According to PBEsol, TiTaAg2 (No. 187) (cell parameters taken from TiTaCu2) has a density of states within about 0.2 eV of the Fermi level of 0.912 states/eV per atom, a Drude plasma energy (mean over directions) of 4.737 eV, a Drude plasma energy (in the basal plane) of 4.914 eV, a Drude plasma energy (along c) of 4.362 eV, a resistivity times mean free path, ρλ (mean over directions) of 9.867 10⁻¹⁶ Ω m² and a resistivity times mean free path, ρλ (in the basal plane) of 8.941 10⁻¹⁶ Ω m². At the LDA+SOC level, TiTaMoAl (No. 99) shows a density of states within about 0.2 eV of the Fermi level of 0.512 states/eV per atom. According to PBE, alpha-WC has a density of states within about 0.2 eV of the Fermi level of 0.144 states/eV per atom, a Drude plasma energy (mean over directions) of 3.115 eV, a Drude plasma energy (in the basal plane) of 3.135 eV, a Drude plasma energy (along c) of 3.074 eV, a resistivity times mean free path, ρλ (mean over directions) of 27.04 10⁻¹⁶ Ω m² and a resistivity times mean free path, ρλ (in the basal plane) of 25.74 10⁻¹⁶ Ω m². According to r2SCAN, WC-type MoP (uniaxially strained by -0.8% along [0001]) has a density of states within about 0.2 eV of the Fermi level of 0.381 states/eV per atom, a mean Fermi velocity of 6.292 10⁵ m/s, an energy relative to the unstrained cell of 1.259 meV/atom and a uniaxial stress, positive in tension of -3.476 GPa. At the PBE level, CsCl-type IrAl (biaxially strained by -0.5% in the (001) plane) (remark: doubtful) shows a density of states within about 0.2 eV of the Fermi level of 0.245 states/eV per atom and a mean Fermi velocity of 3.822 10⁵ m/s. At the r2SCAN+rVV10 level, alpha-Sn (Fd-3m) (-1.2% biaxial strain in the (111) plane) shows a density of states within about 0.2 eV of the Fermi level of 0.027 states/eV per atom, an energy relative to the unstrained cell of 3.207 meV/atom and a mean in-plane stress, positive in tension of -1.248 GPa. According to LDA, D022 TaAl3 has a density of states within about 0.2 eV of the Fermi level of 0.153 states/eV per atom and a mean Fermi velocity of 3.419 10⁵ m/s. According to optB88-vdW, bcc V (biaxially strained by +1.5% in the (110) plane) has a density of states within about 0.2 eV of the Fermi level of 1.812 states/eV per atom, a mean Fermi velocity of 3.891 10⁵ m/s, an energy relative to the unstrained cell of 2.017 meV/atom and a mean in-plane stress, positive in tension of 1.217 GPa. According to r2SCAN, Ti2CO (No. 166) (cell parameters taken from Ti2CN) has a density of states within about 0.2 eV of the Fermi level of 0.397 states/eV per atom, a mean Fermi velocity of 4.913 10⁵ m/s, a Drude plasma energy (mean over directions) of 5.825 eV, a Drude plasma energy (in the basal plane) of 6.676 eV, a Drude plasma energy (along c) of 3.558 eV and a resistivity times mean free path, ρλ (mean over directions) of 8.876 10⁻¹⁶ Ω m². According to BLYP, NbMoRuC (No. 187) has a density of states within about 0.2 eV of the Fermi level of 0.634 states/eV per atom. According to PBEsol, YAu (Pm-3m) (on the lattice of ScAu) has a density of states within about 0.2 eV of the Fermi level of 0.629 states/eV per atom and a mean Fermi velocity of 6.554 10⁵ m/s. At the PBEsol level, CoNiTe2 (No. 166) shows a density of states within about 0.2 eV of the Fermi level of 0.873 states/eV per atom and a mean Fermi velocity of 4.354 10⁵ m/s. Experimentally, Pd (Fm-3m) at ambient pressure has a plasma energy of 5.67 eV (from infrared Drude fit, optical). At the PBEsol level, fcc Pd (under 8 GPa) shows a density of states within about 0.2 eV of the Fermi level of 2.050 states/eV per atom, a mean Fermi velocity of 3.103 10⁵ m/s, a Drude plasma energy (mean over directions) of 7.749 eV and a resistivity times mean free path, ρλ (mean over directions) of 3.933 10⁻¹⁶ Ω m². At the PBEsol level, B2 AgCd (uniaxially strained by +2.4% along [111]) shows a density of states within about 0.2 eV of the Fermi level of 0.247 states/eV per atom, a mean Fermi velocity of 15.43 10⁵ m/s, a Drude plasma energy (mean over directions) of 9.232 eV, a Drude plasma energy (in the basal plane) of 9.229 eV, a Drude plasma energy (along c) of 9.239 eV and a resistivity times mean free path, ρλ (mean over directions) of 8.868 10⁻¹⁶ Ω m². According to PBE, omega-Ti (under 6 GPa) (remark: doubtful: the average over energy may be far from the value at the Fermi level itself, and can even change the other way) has a density of states within about 0.2 eV of the Fermi level of 0.927 states/eV per atom. At the r2SCAN+SOC level, BaRh2 (No. 227) shows a density of states within about 0.2 eV of the Fermi level of 1.126 states/eV per atom. According to PBEsol, cubic ReO3 (uniaxially strained by -1.5% along [110]) (remark: doubtful) has a density of states within about 0.2 eV of the Fermi level of 0.216 states/eV per atom. At the LAK level, PtNiSi4 (No. 166) (cell parameters taken from CoNiSi4) shows a density of states within about 0.2 eV of the Fermi level of 0.262 states/eV per atom. At the PBEsol level, CaCu5 (No. 191) shows a density of states within about 0.2 eV of the Fermi level of 0.425 states/eV per atom, a Drude plasma energy (mean over directions) of 6.578 eV, a Drude plasma energy (in the basal plane) of 5.744 eV, a Drude plasma energy (along c) of 7.989 eV, a resistivity times mean free path, ρλ (mean over directions) of 9.151 10⁻¹⁶ Ω m² and a resistivity times mean free path, ρλ (in the basal plane) of 11.29 10⁻¹⁶ Ω m². According to PBEsol, ZrIn (No. 129) (cell parameters taken from ZrAg) has a density of states within about 0.2 eV of the Fermi level of 1.177 states/eV per atom, a mean Fermi velocity of 3.032 10⁵ m/s, a Drude plasma energy (mean over directions) of 4.514 eV, a Drude plasma energy (in the basal plane) of 4.926 eV, a Drude plasma energy (along c) of 3.551 eV and a resistivity times mean free path, ρλ (mean over directions) of 9.793 10⁻¹⁶ Ω m². At the PBEsol level, Nb2AlC MAX phase (P63/mmc) shows a density of states within about 0.2 eV of the Fermi level of 0.397 states/eV per atom. Measurements on K (Im-3m) find a plasma energy of 3.84 eV (300 K, extrapolated from infrared, Drude fit from infrared). At the r2SCAN level, fcc K shows a density of states within about 0.2 eV of the Fermi level of 0.730 states/eV per atom, a mean Fermi velocity of 8.620 10⁵ m/s, a Drude plasma energy (mean over directions) of 4.239 eV and a resistivity times mean free path, ρλ (mean over directions) of 22.99 10⁻¹⁶ Ω m². According to LDA, LuPd2Sn (Fm-3m) has a density of states within about 0.2 eV of the Fermi level of 0.433 states/eV per atom and a mean Fermi velocity of 5.665 10⁵ m/s. According to PBEsol, Ti2RuAl5 (P4/mmm) has a density of states within about 0.2 eV of the Fermi level of 0.848 states/eV per atom, a shear modulus (Hill average) of 64.66 GPa, a Young's modulus (Hill average) of 166.1 GPa, an elastic constant C11 of 180.7 GPa, an elastic constant C12 of 111.3 GPa and an elastic constant C13 of 98.29 GPa.